DFT results

| crystal | space group | case | method | remark | result |
|---|---|---|---|---|---|
| pyrite FeS2 | Pa-3 | - | r2SCAN+SOC | The undoped crystal's own electrons and holes change the coefficient by 10 μV/K or more up to 10¹⁸ per cm³ at 600 K and up to 10²⁰ at 900 K, and the second set's often at heavier doping and lower temperature too. Those values, of which some even have their sign reversed, hang on the gap, and on giving electrons and holes the same relaxation time. r2SCAN usually makes a gap too narrow; The holes are so heavy that they may hop rather than move in bands, which the calculation assumes | undoped electrical conductivity over relaxation time at 600 K 0.0038 ×10¹⁸ per Ω m s; undoped electrical conductivity over relaxation time at 900 K 0.11 ×10¹⁸ per Ω m s |
| MoW3Ta2 | Cmmm | - | r2SCAN | - | 450 nm reflectance 53 %; 550 nm reflectance 53 %; 633 nm reflectance 59 %; 650 nm reflectance 61 % |
| La6SiP4 | Cmcm | (001)-oriented surface, outermost layer a half-occupied layer of LaSi, subsurface La | r2SCAN+rVV10 | - | γ_surf 0.97 J m⁻² |
| MnLaBaSe4 | Cmcm | - | r2SCAN+SOC | - | magnetocrystalline anisotropy K 0.052 MJ/m³; magnetocrystalline energy 0.061 meV per magnetic atom; magnetic anisotropy field HK 0.53 T; magnetic hardness parameter κ 1.03; theoretical maximum energy product 12 kJ/m³; spin magnetisation 0.25 T |